Calculated properties

Q: What does r2SCAN give for Sr3Pd2Ge4 (C2/m)?
A: The shear elastic modulus is 31.4 GPa, the E is 80.5 GPa, the Poisson ratio (ν) is 0.28, the mass density is 5.74 g cm⁻³, the B is 58.8 GPa and the universal anisotropic index is 0.43.

Task: estimate the r2SCAN result for MoNi (P21/m).
Answer: Debye temperature derived from elastic moduli 431.6 K

Task: estimate the r2SCAN result for Nb2CrFe (Fm-3m).
Answer: bulk modulus 198 GPa

Task: estimate the r2SCAN+U result for ZnMo2O4(110) (Fd-3m) (MoO1.5 (out of MoO2) termination above ZnMoO2, from the bulk band edges).
Answer: surface ionization potential 4.50 eV

Task: estimate the r2SCAN result for Mn2ZnN (Cmcm).
Answer: mean atomic volume 11.7 Å3/atom

Q: What does r2SCAN and r2SCAN+rVV10 give for CdGaSbS (R3m)?
A: The static dielectric constant is 12.2.

Q: What does r2SCAN+rVV10 with HSE06 band edges give for Cmc2_1 Mg2PN3(100) grown on I-42d CuGaTe2(110)?
A: The VBO (film − the substrate) is -0.383 eV and the CBO (film − the substrate) is 3.57 eV.

Q: What does r2SCAN+rVV10 give for Cs2Pd3S4 (Fmmm) (300 K)?
A: The ω at 50% κph accumulation is 59 cm⁻¹ and the ω at 90% κph accumulation is 139 cm⁻¹.

Task: estimate the r2SCAN result for B35 CoSn(0001) (a half-occupied layer of Sn termination above Co3Sn).
Answer: work function φ 4.57 eV

Task: estimate the r2SCAN result for Fe69Al8Hf5B18 metallic glass (at.%) (remark: a learned potential made the glass).
Answer: ρ 7.57 g cm⁻³

Q: What does OFR2 give for As2SnTeSe4 (P1) (at the lattice parameters of Sb2SnTeSe4) (remark: doubtful)?
A: The CBM effective mass is 0.79 m_0.

Task: estimate the r2SCAN result for K2ZrO3 (Pnma).
Answer: energy spacing of the two uppermost valence bands 0.00 eV